Simulation summary

NiCoPdS4 in Imma was studied in r²SCAN, where its unit-cell volume (Z = 4) equals 439.0 Å³.
Zn5S3Se2 in R3m was studied in GGA-PBE, where its volume of the unit cell (hexagonal axes) equals 643.1 Å³ and its number of formula units Z equals 3.
Within r²SCAN, CTeO5 in P2_1/c is found to have a unit cell volume of 445.2 Å³ and a number of atoms in the cell of 28.
AgIn in C2/m was studied in r²SCAN, where its unit-cell volume equals 84.39 Å³ and its number of atoms in the cell equals 4.
Within r²SCAN, CsRbK4O2Cl2 in P4/m is found to have a unit-cell volume of 289.5 Å³, a number of formula units Z of 1 and a volume per atom of 28.95 Å³.
Within DFT-LDA, BaAlP2O8 in P-3m1 is found to have a cell volume of 155.3 Å³ and a number of atoms in the cell of 12.
Within GGA-PBE, Ti4NbN5 in R-3m is found to have a conventional cell volume (hexagonal axes, Z = 3) of 297.0 Å³ and a volume per atom of 9.900 Å³.
CCl4 in I-42m was studied in r2SCAN+D3(BJ), where its unit-cell volume (10 atoms) equals 251.7 Å³.
TiW2 in Cmme was studied in r²SCAN, where its conventional cell volume equals 194.4 Å³, its number of atoms in the cell equals 12 and its volume per atom equals 16.20 Å³.
Within optB88-vdW, Hf3CN2 in C2/m is found to have a unit cell volume of 283.6 Å³ and a number of formula units Z of 4.
SrY4Ag5 in P4/mmm was studied in r²SCAN, where its conventional cell volume (Z = 1) equals 248.0 Å³.
C15 ScAl2 in Fd-3m was studied in GGA-PBEsol, where its unit cell volume (Z = 8) equals 426.5 Å³.
Within r2SCAN+rVV10, NaLiHgTe2 in C2/m is found to have a unit-cell volume (Z = 4) of 586.2 Å³.
Within r²SCAN, Y2Re3Al in P6_3/mmc is found to have a volume of the unit cell of 223.2 Å³ and a number of atoms in the cell of 12.
Within r²SCAN, Hg5SSe3Te in Imm2 is found to have a cell volume V (20 atoms) of 599.0 Å³.
NaCdP in P6_3mc was studied in PET-OMAD-S+D3(BJ) (machine-learned potential), where its conventional cell volume (Z = 2) equals 141.6 Å³.
K2LiHgF6 in Fm-3m was studied in SevenNet-0 (machine-learned potential), where its volume of the conventional unit cell (Z = 4) equals 611.2 Å³.
Cu6IrO8 in P-1 was studied in r²SCAN, where its conventional cell volume (Z = 1) equals 162.4 Å³.
Within r2SCAN+rVV10, TiTeSe in Cm is found to have a unit cell volume of 451.4 Å³ and a number of atoms in the cell of 18.
VNbO4 in P-4m2 was studied in GGA-PBE, where its volume of the unit cell equals 61.57 Å³ and its number of formula units Z equals 1.
Within r²SCAN, SrAgBiSe3 in P2_1/m is found to have a unit cell volume of 330.8 Å³ and a number of atoms in the cell of 12.
MnCoP in Pnma was studied in PET-OMat-S (machine-learned potential), where its conventional cell volume equals 135.6 Å³, its number of atoms in the cell equals 12 and its volume per atom equals 11.30 Å³.
Mg4PbSiO8 in F-43m was studied in GGA-PBEsol, where its unit cell volume (56 atoms) equals 602.7 Å³.
Within SevenNet-l3i5 (machine-learned potential), Sc3AlN4 in Cmmm is found to have a cell volume (16 atoms) of 174.3 Å³.
SrMg2InSn in I4mm was studied in MS1, where its cell volume V (10 atoms) equals 281.1 Å³ and its volume per atom equals 28.11 Å³.
Within GFN1-xTB (tight binding), Ga5P2As2Sb in R3m is found to have a unit cell volume (hexagonal axes, 30 atoms) of 729.1 Å³.
NaCl-type SnSe was studied in GGA-PBE, where its volume of the conventional unit cell (8 atoms) equals 221.7 Å³ and its volume per atom equals 27.71 Å³.
Within r²SCAN, Ce2CoNi2 in C2/m is found to have a volume of the conventional unit cell of 172.3 Å³ and a number of formula units Z of 2.
K3P in P6_3/mmc was studied in PET-OMat-S (machine-learned potential), where its unit cell volume equals 290.2 Å³ and its number of formula units Z equals 2.
Within SevenNet-l3i5 (machine-learned potential), MgCdO2 in P4/mmm is found to have a volume of the unit cell of 48.02 Å³ and a number of atoms in the cell of 4.
Al4NP2Sb in Pm was studied in PET-MAD-S 1.6 (machine-learned potential), where its cell volume V equals 154.6 Å³ and its number of atoms in the cell equals 8.
Within r2SCAN+rVV10, AgNbSiS4 in Amm2 is found to have a unit cell volume (Z = 20) of 2779 Å³.